Calculated properties

formula  space group  case  method  median free path (heat carriers) [nm]  median speed (heat carriers) [km/s]  median lifetime (heat carriers) [ps]
lanthanum iron aluminum oxide La₂FeAlO₆  R3̄  at 600 K  r2SCAN+U  1.0  2.5  0.56
lithium calcium hafnium fluoride Li₂CaHfF₈  I4̄  at 600 K  r²SCAN  15  2.5  5.3
perovskite dysprosium orthoferrite  -  at 300 K  r2SCAN+U  52  2.9  16
pyrite-type CdS₂  Pa3̄  at 300 K  r²SCAN  53  2.3  22